{"formula": "PdTeSe", "sg": "Pmn21, no. 31", "xc": "SCAN+rVV10", "cell volume [Å³]": 136.0, "number of atoms in the cell": 6}